tetragonal Na2GeMoN4 (space group I-4) (+0.8% uniaxial strain along [001]) was studied in r²SCAN, where its cell parameter a equals 5.219 Å, its c lattice constant equals 8.323 Å, its density ρ equals 3.964 g/cm³, its avg. NN distance rNN equals 2.000 Å, its d_min(Ge–first shell) equals 1.844 Å and its longest Ge–neighbour distance in the first coordination sphere equals 1.844 Å.